First-principles data

compound & symmetry & case & functional & result \\
\hline
corundum-type O$_3$Ti$_2$ & - & (11$\bar{2}$3) slab & PBEsol & surface energy 1.5 J/m2 \\
HfTiTe4 & P2/m & - & r2SCAN+rVV10 & exfoliation energy 21.4 meV/Å²; exfoliation energy 93 meV/atom; layer states at Fermi level 0.34 per eV per atom; layer work function 4.93 eV; layer thickness between outermost nuclei 3.50 Å \\
LuO$_{24}$Y$_{15}$ & C2, No. 5 & - & r²SCAN & mean Bader charge (Lu) 2.18 e; mean Bader charge (Y) 2.21 e; mean Bader charge (O) -1.47 e \\
Pd$_2$SbTe & P$\bar{6}$m2, No. 187 & - & r2SCAN+rVV10 & shear modulus 29 GPa; Young's modulus 81 GPa \\